[MS-B86bl] Y-Ti-In-Al compound YTiInAl (P4mm, no. 99) (remark: not the ground state): DOS near E_F (about ±0.2 eV) = 0.496 states/eV per atom, average v_F = 3.435 10⁵ m/s, spin polarization P close to the Fermi level = 4.63 %, max. atomic spin moment m_s = 1.023 μ_B
[r²SCAN+rVV10] Ta-W compound Ta₃W (Cmcm, no. 63), on the lattice of V3W: DOS near E_F (about ±0.2 eV) = 0.761 states/eV per atom
[LAK] SnGe3 (I-42d): DOS near E_F (about ±0.2 eV) = 0.006 states/eV per atom
[mBEEF] Hf-Sn compound Hf₂Sn (I4/mmm, no. 139): DOS near E_F (about ±0.2 eV) = 0.511 states/eV per atom, average v_F = 3.454 10⁵ m/s
[TM] Heusler Ni₂FeAl: DOS near E_F (about ±0.2 eV) = 0.911 states/eV per atom, average v_F = 3.054 10⁵ m/s, spin polarization P close to the Fermi level = -53.04 %, max. atomic spin moment m_s = 2.780 μ_B
[PBEsol] lanthanum rhodium iron antimonide (La₂Rh₄FeSb₃) (P4̄m2, no. 115): DOS near E_F (about ±0.2 eV) = 0.655 states/eV per atom, spin polarization P close to the Fermi level = -15.82 %, G_H = 44.87 GPa, Young's modulus (Voigt–Reuss–Hill average) = 121.1 GPa, C11 = 188.7 GPa, C12 = 85.71 GPa
[WC] Nb2WMo6 (C2/m), (001) surface, 9.8 Å film: DOS near E_F (about ±0.2 eV) = 0.832 states/eV per atom
[LDA] NbIr3 (P63/mmc), (10-10) surface, 9.6 Å film: DOS near E_F (about ±0.2 eV) = 0.885 states/eV per atom
[BEEF-vdW] Ta-Au compound TaAu₅ (P6̄2m, no. 189): DOS near E_F (about ±0.2 eV) = 0.426 states/eV per atom
[HSE06] Ta5Co (Cmmm), (010) surface, 13.3 Å film: DOS near E_F (about ±0.2 eV) = 0.698 states/eV per atom
[TPSS] CsRbK2CuAs2 (R3m): DOS near E_F (about ±0.2 eV) = 0.545 states/eV per atom, spin polarization P close to the Fermi level = -65.28 %, max. atomic spin moment m_s = 0.176 μ_B
[LDA+U] Cu₂VTe₃Se (Cm, no. 8): DOS near E_F (about ±0.2 eV) = 0.569 states/eV per atom
[r²SCAN+SOC] Re3Ir (Pm-3m), on the lattice of Mn3Ir: DOS near E_F (about ±0.2 eV) = 0.717 states/eV per atom
[v2-sregTM] Ta-Ru compound TaRu₃, (0001) slab, about 9 Å thick: DOS near E_F (about ±0.2 eV) = 0.895 states/eV per atom
[LDA] scandium hafnium nitride (ScHf₂N₃) (Immm, no. 71): DOS near E_F (about ±0.2 eV) = 0.253 states/eV per atom
[LDA] Al4P3As (R-3m): DOS near E_F (about ±0.2 eV) = 0.321 states/eV per atom
[PBEsol] zirconium titanium germanide (Zr₂TiGe₂) (P4/mbm, no. 127), on the lattice of Zr2TiSi2: DOS near E_F (about ±0.2 eV) = 0.985 states/eV per atom
[PBEsol] GeSiC (Imm2), -1.5% uniaxial strain along [100]: DOS near E_F (about ±0.2 eV) = 0.179 states/eV per atom, strain energy E_s = 0.424 meV/atom, uniaxial normal stress (compression negative) = -0.508 GPa
[r2SCAN] Zr₄InN₂S (P6̄m2, no. 187), on the lattice of Zr4InC2S: DOS near E_F (about ±0.2 eV) = 0.414 states/eV per atom
[PBEsol] Ta-Pt compound Ta₅Pt (C2/m, no. 12), (110)-oriented surface, 6.3 Å film: DOS near E_F (about ±0.2 eV) = 0.872 states/eV per atom
[HSE06] Nb5Ru (P4/mmm), +1.6% uniaxial strain along [100]: DOS near E_F (about ±0.2 eV) = 0.653 states/eV per atom, strain energy E_s = 1.355 meV/atom, uniaxial normal stress (compression negative) = 1.360 GPa
[HSE06] magnesium gold cobalt carbide (MgAu₂CoC) (P4/mmm, no. 123), on the lattice of MgRh2CoC: DOS near E_F (about ±0.2 eV) = 0.134 states/eV per atom, spin polarization P close to the Fermi level = -20.31 %, C11 = 593.1 GPa, C12 = 240.5 GPa, C13 = 134.0 GPa, C33 = 324.4 GPa
[PBEsol] hafnium tantalum phosphide (Hf₃TaP₄) (P3m1, no. 156): DOS near E_F (about ±0.2 eV) = 0.327 states/eV per atom, G_H = 96.73 GPa, Young's modulus (Voigt–Reuss–Hill average) = 242.8 GPa, C11 = 250.4 GPa, C12 = 107.8 GPa, C13 = 124.0 GPa
[vdW-DF3-opt1] Hf2Ru3Ni (R-3m): DOS near E_F (about ±0.2 eV) = 1.138 states/eV per atom
[HSE06] HfNiGeSi (P4/nmm): DOS near E_F (about ±0.2 eV) = 0.353 states/eV per atom
[r2SCAN] SrCo2In2 (I4/mmm): DOS near E_F (about ±0.2 eV) = 0.418 states/eV per atom
[TASK] Sr-Pd-Ag compound Sr₂PdAg (P2₁/m, no. 11), (010)-oriented surface, 6.9 Å film: DOS near E_F (about ±0.2 eV) = 0.544 states/eV per atom
[WC] Nb2TaIr (P42/mmc): DOS near E_F (about ±0.2 eV) = 0.620 states/eV per atom
[MS1] beryllium lead sulfide (BePb₄S₅) (R3̄m, no. 166): DOS near E_F (about ±0.2 eV) = 0.019 states/eV per atom
[PBEsol] Y-Ru-Ir compound YRuIr (Imma, no. 74), -3% biaxial strain in the (001) plane: DOS near E_F (about ±0.2 eV) = 0.928 states/eV per atom, strain energy E_s = 23.59 meV/atom, mean in-plane stress (negative in compression) = -7.451 GPa
[HSE06] Pd-Pt-Sn compound Pd₂PtSn₂ (Cmc2₁, no. 36), (100)-oriented surface, 8.6 Å film: DOS near E_F (about ±0.2 eV) = 0.390 states/eV per atom
[PBEsol] ScCu2Ga4 (R-3m): DOS near E_F (about ±0.2 eV) = 0.278 states/eV per atom, G_H = 43.10 GPa, Young's modulus (Voigt–Reuss–Hill average) = 113.1 GPa, C11 = 175.3 GPa, C12 = 62.51 GPa, C13 = 71.39 GPa